{"compound": "orthorhombic Mg2SnS4", "space_group": "Cmc21, #36", "method": "DFT-HSE06", "unit-cell volume (28 atoms) [Å³]": 567.2, "volume per atom [Å³]": 20.26}
{"compound": "C15 ScAl2", "method": "DFT-r2SCAN", "volume of the unit cell (Z = 8) [Å³]": 430.8}
{"compound": "monoclinic Mg2ZrTiO6", "space_group": "C2/m, #12", "method": "rigid-ion Morse (force field)", "unit cell volume [Å³]": 222.4, "number of formula units Z": 2}
{"compound": "orthorhombic La2SeO5", "space_group": "Aem2, #39", "method": "r²SCAN+rVV10", "cell volume V [Å³]": 1053, "number of formula units Z": 8}
{"compound": "Ba3IrO6", "space_group": "C2/m", "method": "DFT-PBEsol", "remark": "not the ground state", "unit-cell volume (Z = 2) [Å³]": 328.2, "volume per atom [Å³]": 16.41}
{"compound": "cubic Zr31TcN32", "space_group": "Pm-3m, #221", "method": "DFT-PBEsol", "volume of the conventional unit cell (Z = 1) [Å³]": 750.1}
{"compound": "trigonal InGaP2", "space_group": "P3m1, #156", "method": "PBEsol+D3(BJ)", "cell volume V [Å³]": 89.21, "number of formula units Z": 1, "volume per atom [Å³]": 22.30}
{"compound": "orthorhombic CaCl2", "space_group": "Pnnm, #58", "method": "DFT (LDA)", "unit cell volume [Å³]": 154.6, "number of atoms in the cell": 6, "volume per atom [Å³]": 25.77}
{"compound": "orthorhombic Zn2Be2Se3S", "space_group": "Pmn21, #31", "method": "DFT-r2SCAN", "volume of the conventional unit cell (16 atoms) [Å³]": 305.1}
{"compound": "rhombohedral NaNCO", "space_group": "R3m, #160", "method": "PET-OMat-S (machine-learned potential)", "volume of the conventional unit cell (hexagonal axes, Z = 3) [Å³]": 177.9, "volume per atom [Å³]": 14.83}
{"compound": "PdSc2O4", "space_group": "P21/c", "method": "DFT-r2SCAN", "volume of the unit cell (70 atoms) [Å³]": 835.1}
{"compound": "FeNiRh2Zn2", "space_group": "P-3m1", "method": "DFT-r2SCAN", "volume of the conventional unit cell [Å³]": 76.56, "number of atoms in the cell": 6, "volume per atom [Å³]": 12.76}